| Compound | Symmetry | Functional | Heat of formation [eV per atom] |
|---|---|---|---|
| SnH2I2 | C2/m | r²SCAN+rVV10 | -0.25 |